Calculations on Mg4CdHgCu2Se8 (Pm) with r2SCAN yield a mean distance from the Cu site to its 4 nearest neighbours of 2.454 Å.